{"formula": "Fe4NaS4", "sg": "No. 1", "xc": "r²SCAN+rVV10", "unit-cell volume [Å³]": 175.9, "number of formula units Z": 1, "volume per atom [Å³]": 19.54}
{"formula": "Co3H2K2O10V2", "sg": "No. 12", "xc": "r²SCAN+U", "cell volume [Å³]": 457.9, "number of atoms in the cell": 38}